## MnFeF₄ (manganese iron fluoride) [No. 14]
r2SCAN+U results
calculated Eg: 2.88 eV

## NaTl2PSe4 [I-42m]
r2SCAN+rVV10 shifted to the HSE06 gap results
static refractive index n(0): 2.74
electronic contribution to the dielectric constant: 7.52
refractive index n (λ = 589 nm): 3.16
optical anisotropy Δn in the long-wavelength limit: 0.146
Δn(589 nm): 0.255
photon energy at which the direct absorption coefficient reaches 1 μm⁻¹: 1.93 eV